{"formula": "Na3GaS3O12", "sg": "R-3", "xc": "DFT-r2SCAN", "unit cell volume (hexagonal axes, 114 atoms) [Å³]": 1386}
{"formula": "AgGaSe2", "sg": "R-3m", "xc": "DFT (LDA)", "unit cell volume (hexagonal axes, Z = 3) [Å³]": 278.3}